compound	symmetry	method	remark	result
CuAu-type MgIn	-	r2SCAN	-	volume of the conventional unit cell 45.22 Å³; number of atoms in the cell 2
Sc₂CuAl	P4/mmm, #123	vdW-DF2	-	volume of the conventional unit cell 76.44 Å³; number of formula units Z 1
Al₂Ge₂O₇	C2/c, #15	LDA	-	volume of the conventional unit cell (44 atoms) 486.4 Å³
MgLuAu₂Zn₂	P-3m1, #164	PBEsol	-	volume of the conventional unit cell (Z = 1) 107.6 Å³
Tl₂YBiS₄	P-1, #2	PET-OMAD-S (machine-learned potential)	-	volume of the conventional unit cell (Z = 2) 398.1 Å³
Mo	Im-3m, #229	AM05	-	volume of the conventional unit cell (2 atoms) 30.58 Å³
Mg₅Zn	Amm2, #38	HSEsol	-	volume of the conventional unit cell 249.8 Å³; number of atoms in the cell 12; volume per atom 20.82 Å³
Al₂S₂IBr	P1, #1	PET-OMat-S+D3(BJ) (machine-learned potential)	-	volume of the conventional unit cell 165.5 Å³; number of formula units Z 1
KB₃H₈	P2₁/m, #11	r2SCAN	-	volume of the conventional unit cell (24 atoms) 235.7 Å³
SnGeSeTe	R3m, #160	PET-MAD-S 1.6 (machine-learned potential)	-	volume of the conventional unit cell (hexagonal axes) 342.1 Å³; number of atoms in the cell 12
In₂SeS	P-3m1, #164	PBE+D3(BJ)	-	volume of the conventional unit cell 223.1 Å³; number of atoms in the cell 8
NiO	R-3m	LDA	-	volume of the conventional unit cell (hexagonal axes, Z = 3) 50.37 Å³
InCl₃	C2/m, #12	PBEsol	-	volume of the conventional unit cell 460.8 Å³; number of atoms in the cell 16
WNb	Fd-3m	r2SCAN+rVV10	-	volume of the conventional unit cell (Z = 8) 266.5 Å³; volume per atom 16.66 Å³
La₃Fe₂Ge₂	Immm, #71	HSE06	-	volume of the conventional unit cell 324.6 Å³; number of atoms in the cell 14
PbSi₅C₆	P3m1, #156	PBE	-	volume of the conventional unit cell 140.9 Å³; number of formula units Z 1; volume per atom 11.74 Å³
YScCS	R3m, #160	MS-PBEl	-	volume of the conventional unit cell (hexagonal axes) 208.5 Å³; number of formula units Z 3
ZrFe₆Si₆	P6/mmm, #191	PBE	doubtful	volume of the conventional unit cell 162.0 Å³; number of formula units Z 1; volume per atom 12.46 Å³
Ca2HfSe4	I4/mmm	HSE06	-	volume of the conventional unit cell (14 atoms) 389.8 Å³
Ac2O2(NO3)I	P4bm	r2SCAN+rVV10	-	volume of the conventional unit cell (18 atoms) 326.2 Å³
PdCrW2O8	Cmmm	r2SCAN	-	volume of the conventional unit cell (24 atoms) 266.9 Å³
Si₃Ge	P-4m2, #115	PBEsol	-	volume of the conventional unit cell 82.53 Å³; number of formula units Z 1; volume per atom 20.63 Å³
MnIrTe	F-43m, #216	r2SCAN	-	volume of the conventional unit cell 233.5 Å³; number of formula units Z 4
K2HfH6	P-62m	PBEsol	-	volume of the conventional unit cell 110.2 Å³; number of atoms in the cell 9